hexagonal Pd2Ge [P-62m], +3% biaxial strain in the (0001) plane by AM05 => average DOS within approximately ±0.2 eV of the Fermi level 0.251 states/eV per atom
LiBi [P4/mmm] by LDA => average DOS within approximately ±0.2 eV of the Fermi level 0.310 states/eV per atom, ⟨vF⟩ 13.94 10⁵ m/s
Cu3Si [Fm-3m] by TM => average DOS within approximately ±0.2 eV of the Fermi level 0.223 states/eV per atom, ⟨vF⟩ 10.84 10⁵ m/s
AsPd5Sn [P4/mmm] by HISS => average DOS within approximately ±0.2 eV of the Fermi level 0.372 states/eV per atom
AgAl3Ni2 [P4/mmm], (110) face, 4.1 Å film by HSE06 (remark: doubtful) => average DOS within approximately ±0.2 eV of the Fermi level 0.368 states/eV per atom
C2NbSi [Pmn21], (100) face, 7.9 Å film by HSE06 => average DOS within approximately ±0.2 eV of the Fermi level 0.223 states/eV per atom
AlCoFe [I4mm], on the lattice of FeCoGa by WC => average DOS within approximately ±0.2 eV of the Fermi level 0.677 states/eV per atom, ⟨vF⟩ 3.334 10⁵ m/s, spin polarization near the Fermi level -32.40 %, maximum local spin moment 2.149 μ_B, E_MAE (easy axis > 0) 0.078 meV atom⁻¹, magnetocrystalline anisotropy constant K (K > 0 for an easy axis) 1.060 MJ/m³
Mn2SiW [Fm-3m], (110) face, 8.1 Å film by PBEsol => average DOS within approximately ±0.2 eV of the Fermi level 0.951 states/eV per atom, spin polarization near the Fermi level -31.67 %, maximum local spin moment 1.148 μ_B
CGa2 [P-3m1], on the lattice of Al2C by PBEsol => average DOS within approximately ±0.2 eV of the Fermi level 0.255 states/eV per atom, ⟨vF⟩ 7.084 10⁵ m/s, free-carrier plasma energy averaged over all directions 6.138 eV, Drude plasma frequency for light polarized in the basal plane 6.262 eV, free-carrier plasma energy in the c direction 5.881 eV, mean ρ0 × λ over crystal directions 11.96 10⁻¹⁶ Ω m²
AlLa3O [Pm-3m], +2.25% shear strain between [110] and [001] by r2SCAN => average DOS within approximately ±0.2 eV of the Fermi level 0.564 states/eV per atom, free-carrier plasma energy averaged over all directions 3.852 eV, mean ρ0 × λ over crystal directions 18.68 10⁻¹⁶ Ω m², energy relative to the unstrained structure 1.489 meV atom⁻¹, stress in shear 0.828 GPa
FeNbW [Imma] by PBEsol => average DOS within approximately ±0.2 eV of the Fermi level 1.239 states/eV per atom, spin polarization near the Fermi level -7.82 %, Hill shear modulus 67.22 GPa, polycrystalline Young's modulus (Hill) 183.2 GPa, maximum local spin moment 0.906 μ_B, ν (Hill average) 0.363
CsF6LiZn [P312], +3% shear strain between [11-20] and [1-100] by r2SCAN => average DOS within approximately ±0.2 eV of the Fermi level 1.111 states/eV per atom, energy relative to the unstrained structure 0.333 meV atom⁻¹, stress in shear 0.236 GPa
C15 Co2Nb, +1% uniaxial strain along [111] by r2SCAN => average DOS within approximately ±0.2 eV of the Fermi level 1.485 states/eV per atom, energy relative to the unstrained structure 1.423 meV atom⁻¹, applied uniaxial stress (σ > 0 for tension) 3.512 GPa
InRh4Sn6 [I-42m], (001) face, 4.8 Å film by r²SCAN+SOC => average DOS within approximately ±0.2 eV of the Fermi level 0.502 states/eV per atom
Ni7Pd2 [P-31m] by optPBE-vdW => average DOS within approximately ±0.2 eV of the Fermi level 1.671 states/eV per atom, spin polarization near the Fermi level -79.34 %, maximum local spin moment 0.683 μ_B
Y2Zr2GeSi [P4mm] by AM05 => average DOS within approximately ±0.2 eV of the Fermi level 0.873 states/eV per atom
FeSi2 [Fm-3m], +3.6% biaxial strain in the (001) plane, other dimensions held by MS2 => average DOS within approximately ±0.2 eV of the Fermi level 0.966 states/eV per atom, ⟨vF⟩ 3.853 10⁵ m/s, energy relative to the unstrained structure 35.51 meV atom⁻¹, mean in-plane normal stress in the tension-positive convention 11.54 GPa
PdPt3 [Cmmm], on the lattice of Pt3Cu by AM05 => average DOS within approximately ±0.2 eV of the Fermi level 1.707 states/eV per atom, ⟨vF⟩ 3.498 10⁵ m/s
Zr2SSe3 [Cm] by LDA => average DOS within approximately ±0.2 eV of the Fermi level 0.449 states/eV per atom
BiTaSe4 [C2/m] by HSE06+D3(BJ) => average DOS within approximately ±0.2 eV of the Fermi level 0.068 states/eV per atom
CuPtW [P4/nmm] by HISS+SOC => average DOS within approximately ±0.2 eV of the Fermi level 0.303 states/eV per atom
Cu2ZnAsS4 [I-42m] by HSE06 => average DOS within approximately ±0.2 eV of the Fermi level 0.307 states/eV per atom
Ti3Pt [Pm-3n] by LDA => average DOS within approximately ±0.2 eV of the Fermi level 1.185 states/eV per atom
Ir3Mo4Ni3 [P3m1] by r2SCAN => average DOS within approximately ±0.2 eV of the Fermi level 0.982 states/eV per atom, spin polarization near the Fermi level -22.01 %, maximum local spin moment 0.610 μ_B